When SrWAs3 (space group C2/m) is calculated with r2SCAN, the density is 6.038 g/cm³, the mean distance to the nearest neighbour is 2.580 Å, the lattice constant a is 16.62 Å, the lattice constant b is 4.500 Å, the lattice constant c is 7.456 Å and the β of the conventional cell is 101.8 °.
When melt-quenched amorphous Zn0.61Sn0.21In0.18O1.3 is calculated with r2SCAN+rVV10 (remark: a learned potential made the glass), the density is 6.163 g/cm³, the Young's modulus is 107.690 GPa, the mean coordination of the cations is 4.844, the mean bond length is 2.048 Å and the formation energy is -1.656 eV/atom.
When Rb2Zn3(P2O7)2 (space group P21) is calculated with r2SCAN, the density is 3.44 g/cm³.
Experimentally, In2O3 (Ia-3) has a cohesive energy of 4.49 eV per atom. Experimentally, In2O3 (phase not stated) has a density of 7.179 g/cm³ (cubic). When In2O3 (space group Pnma) is calculated with r2SCAN+rVV10, the density is 7.93 g/cm³, the energy above competing phases is 204 meV/atom and the cohesive energy is 4.47 eV/atom.
In the lab, CoO (fcc, Fm-3m) shows a density of 6.45 g/cm³. When wurtzite CoO (space group P63mc) is calculated with r2SCAN+U+rVV10, the density is 5.26 g/cm³ and the energy above competing phases is 26 meV/atom.
We ran r2SCAN on MgNb2Ni3 (space group P4/mmm) and found that its density is 7.693 g/cm³, its mean distance to the nearest neighbour is 2.659 Å, its lattice constant a is 2.765 Å, its lattice constant c is 10.90 Å and its mean distance from the Ni site to its 12 nearest neighbours is 2.701 Å.
When Mn14FeGa (space group Cmmm) is calculated with r2SCAN, the density is 6.51 g/cm³, the energy above competing phases is 31 meV/atom, the cohesive energy is 3.31 eV/atom and the states at Fermi level is 0.65 per eV per atom.
When BaZr4Te8 (space group P-3m1) is calculated with r2SCAN+rVV10, the density is 5.32 g/cm³, the energy above competing phases is 48 meV/atom, the cohesive energy is 4.74 eV/atom and the states at Fermi level is 0.41 per eV per atom.